At the r2SCAN+rVV10 level, amorphous Ge10Se76S14 (remark: a learned potential made the glass; this method failed its lab check; its conductivities tend to be low) shows a thermal conductivity (Allen-Feldman, 300 K) of 0.127 W/m-K and a thermal diffusivity α at 300 K of 0.0989 mm²/s.
According to r2SCAN+rVV10, amorphous Al29Hf28Y22Zr21 oxide (remark: a learned potential made the glass; this method failed its lab check; its conductivities tend to be low) has a thermal conductivity (Allen-Feldman, 300 K) of 0.907 W/m-K and a thermal diffusivity α at 300 K of 0.362 mm²/s.
According to r2SCAN+rVV10, Si33.2Mg9.9O18.2N38.7 glass (remark: a learned potential made the glass; this method failed its lab check; its conductivities tend to be low) has a thermal conductivity (Allen-Feldman, 300 K) of 1.24 W/m-K and a thermal diffusivity α at 300 K of 0.578 mm²/s.
At the r2SCAN+rVV10 level, Ge3Te2Se5 glass (remark: a learned potential made the glass; this method failed its lab check; its conductivities tend to be low) shows a thermal conductivity (Allen-Feldman, 300 K) of 0.140 W/m-K and a thermal diffusivity α at 300 K of 0.113 mm²/s.